Simulation summary

[r²SCAN] Sr2Ca(AsO4)2 (R-3m, no. 166): ∂E_g/∂p = 64.7 meV/GPa, calculated V(dE_g/dV) = -6.13 eV, calculated rate of change of the minimum vertical gap with the natural logarithm of volume = -5.17 eV, incompressibility K = 94.7 GPa
[r²SCAN] CaReO4Cl·2H2O (Cmcm, no. 63): ∂E_g/∂p = 43.1 meV/GPa, calculated V(dE_g/dV) = -1.66 eV, calculated rate of change of the minimum vertical gap with the natural logarithm of volume = -2.30 eV, incompressibility K = 38.5 GPa
[r²SCAN] V2S3 (vanadium(III) sulfide) (P2_1/m, no. 11): ∂E_g/∂p = -0.3 meV/GPa, calculated V(dE_g/dV) = 0.03 eV, calculated rate of change of the minimum vertical gap with the natural logarithm of volume = 0.03 eV, normalized volume derivative of the magnetic moment, (V/M)(dM/dV) = 0.51, incompressibility K = 73.1 GPa
[r²SCAN] AgSCN (silver(I) thiocyanate) (C2/c, no. 15): ∂E_g/∂p = -132 meV/GPa, calculated V(dE_g/dV) = 2.61 eV, calculated rate of change of the minimum vertical gap with the natural logarithm of volume = 2.81 eV, incompressibility K = 19.8 GPa
[r²SCAN] Dy2OS2 (Pnma, no. 62) (remark: 4f levels left out): ∂E_g/∂p = -40.7 meV/GPa, calculated V(dE_g/dV) = 3.48 eV, calculated rate of change of the minimum vertical gap with the natural logarithm of volume = 3.48 eV, incompressibility K = 85.3 GPa
[r²SCAN] Cu2In2O5 (Pna2_1, no. 33): ∂E_g/∂p = 24.3 meV/GPa, calculated V(dE_g/dV) = -3.48 eV, calculated rate of change of the minimum vertical gap with the natural logarithm of volume = -3.41 eV, normalized volume derivative of the magnetic moment, (V/M)(dM/dV) = 0.08, incompressibility K = 144 GPa
[r²SCAN] AgCrSnS3 (Cmcm): ∂E_g/∂p = 3.4 meV/GPa, calculated V(dE_g/dV) = -0.18 eV, calculated rate of change of the minimum vertical gap with the natural logarithm of volume = 0.72 eV, normalized volume derivative of the magnetic moment, (V/M)(dM/dV) = 0.26, incompressibility K = 53.1 GPa
[r2SCAN+U] Sr2NbMoO6 (P2_1/c, no. 14): ∂E_g/∂p = -16.7 meV/GPa, calculated V(dE_g/dV) = 2.82 eV, calculated rate of change of the minimum vertical gap with the natural logarithm of volume = 2.48 eV, normalized volume derivative of the magnetic moment, (V/M)(dM/dV) = 0.25, incompressibility K = 169 GPa
[r²SCAN] Sc2(SeO3)2(SeO4) (P21/c): ∂E_g/∂p = 29.5 meV/GPa, calculated V(dE_g/dV) = -1.45 eV, calculated rate of change of the minimum vertical gap with the natural logarithm of volume = -1.55 eV, incompressibility K = 49.0 GPa
[r²SCAN] NaEuCr2O8 (I-4m2): ∂E_g/∂p = 21.9 meV/GPa, calculated V(dE_g/dV) = -1.51 eV, normalized volume derivative of the magnetic moment, (V/M)(dM/dV) = 0.23, incompressibility K = 68.8 GPa
[r2SCAN+U] MgCoSnF6 (P312): ∂E_g/∂p = -77.1 meV/GPa, calculated V(dE_g/dV) = 5.70 eV, calculated rate of change of the minimum vertical gap with the natural logarithm of volume = 5.68 eV, normalized volume derivative of the magnetic moment, (V/M)(dM/dV) = 0.00, incompressibility K = 73.9 GPa